Calculations on orthorhombic SnCdLi₂Se₄ (Pmn2₁, orthorhombic) with HSEsol yield a unit cell volume of 408.2 Å³ and a number of atoms in the cell of 16. With PBEsol, we obtain for orthorhombic InCd₂PN₄ (Pmn2₁, orthorhombic) a unit cell volume of 212.1 Å³, a number of formula units Z of 2 and a volume per atom of 13.26 Å³.